1. RbAgThSe3 (Cmcm): r2SCAN+rVV10 volume of the unit cell (Z = 4) 706.6 Å³
2. Ni$_4$BP (P4/mmm, no. 123): r2SCAN volume of the unit cell 63.00 Å³, number of atoms in the cell 6
3. Mn2WMgB4 (Pmmm, No. 47): HISS volume of the unit cell 73.97 Å³, number of formula units Z 1
4. TiPtPd$_2$ (P4/mmm, no. 123): r2SCAN volume of the unit cell 59.58 Å³, number of formula units Z 1